{"compound": "Na2B5C2N3", "space_group": "C2221", "method": "r2SCAN", "net magnetic moment [μB per formula unit]": 0.00}
{"compound": "Li8Mn3Si4O15", "space_group": "Cmc21", "method": "r2SCAN+U", "total magnetic moment per formula unit [μB]": 0.00}
{"compound": "Mg6P3N", "space_group": "Ia-3", "method": "r2SCAN", "magnetic moment per formula unit [μB]": 0.00}
{"compound": "Rh8FeCo", "space_group": "Cmmm", "method": "MS-B86bl", "remark": "another spin order may be lower", "magnetic moment per formula unit [μB]": 4.92}
{"compound": "PtNi", "space_group": "P4/nmm", "method": "r2SCAN", "magnetic moment [μB/formula unit]": 1.04}
{"compound": "TlBr", "space_group": "I41/a", "method": "r2SCAN+rVV10", "net moment [μB per formula unit]": 0.00}
{"compound": "Na2Hf(OH)6", "space_group": "R-3", "method": "r2SCAN+rVV10", "net moment [μB/formula unit]": 0.00}
{"compound": "Li2NbH7", "space_group": "P1", "method": "r2SCAN", "net moment [μB/formula unit]": 0.00}
{"compound": "Ba3NpP2N6", "space_group": "P-3m1", "method": "r2SCAN", "magnetic moment per formula unit [μB]": 0.00}
{"compound": "BaYF5", "space_group": "C2/c", "method": "r2SCAN", "net magnetic moment [μB/formula unit]": 0.00}
{"compound": "ScInHfO5", "space_group": "Pnma", "method": "HSE06", "magnetic moment [μB/formula unit]": 0.00}
{"compound": "Ti6AgAu", "space_group": "I4/mmm", "method": "vdW-DF-C09", "remark": "doubtful", "magnetic moment [μB/formula unit]": 0.00}
{"compound": "LaSi", "space_group": "Cmcm", "method": "r2SCAN", "remark": "the magnetic order is undecided", "net magnetic moment per formula unit [μB]": 0.15}
{"compound": "WBO4", "space_group": "I41/amd", "method": "r2SCAN", "net magnetic moment [μB per formula unit]": 0.00}
{"compound": "Sc4TaN5", "space_group": "R-3m", "method": "r2SCAN", "magnetic moment per formula unit [μB]": 0.00}
{"compound": "Cs2PdBr5", "space_group": "I4/mmm", "method": "HSEsol", "magnetic moment per formula unit [μB]": 0.00}
{"compound": "RbPd2P2", "space_group": "C2/c", "method": "r2SCAN", "net moment [μB/formula unit]": 0.00}
{"compound": "NaBF4", "space_group": "I-4", "method": "PBE", "net magnetic moment [μB per formula unit]": 0.00}
{"compound": "Co2Cr2O7", "space_group": "Fdd2", "method": "r2SCAN", "magnetic moment per formula unit [μB]": 0.00}
{"compound": "Ba2HfTiO6", "space_group": "P4mm", "method": "r2SCAN", "total spin moment [μB/formula unit]": 0.00}
{"compound": "Cd2MnI6", "space_group": "P-31m", "method": "r2SCAN+U+rVV10", "magnetic moment [μB/formula unit]": 0.00}
{"compound": "Cs2PtI5", "space_group": "P4/mmm", "method": "r2SCAN+rVV10", "magnetic moment per formula unit [μB]": 0.00}
{"compound": "BaZr(BO3)2", "space_group": "R-3c", "method": "PBE", "magnetic moment [μB/formula unit]": 0.00}
{"compound": "awaruite (FeNi3)", "method": "r2SCAN", "magnetic moment [μB/formula unit]": 5.29}
{"compound": "Cs2LiAlAs2", "space_group": "Ibam", "method": "PBEsol", "magnetic moment per formula unit [μB]": 0.00}
{"compound": "BaCrV2O8", "space_group": "P-3m1", "method": "r2SCAN", "remark": "other calculations of this phase find no net moment", "total spin moment [μB per formula unit]": 2.00}
{"compound": "Cs2CuNbS4", "space_group": "Fddd", "method": "r2SCAN", "total magnetic moment per formula unit [μB]": 0.00}
{"compound": "Mn2V2Cr3Ru", "space_group": "Pmmm", "method": "PBEsol", "remark": "doubtful; another spin order may be lower", "magnetic moment [μB/formula unit]": 1.76}
{"compound": "Li3MnO4", "space_group": "Pmn21", "method": "r2SCAN+U", "magnetic moment [μB/formula unit]": 2.0}
{"compound": "Pb2CrOsO6", "space_group": "R-3", "method": "r2SCAN", "total magnetic moment [μB per formula unit]": 0.00}
{"compound": "IrAlSi", "space_group": "P21/m", "method": "r2SCAN", "total spin moment [μB/formula unit]": 0.00}
{"compound": "Sb2Te3", "space_group": "Pmmn", "method": "r2SCAN+D4", "total magnetic moment [μB per formula unit]": 0.00}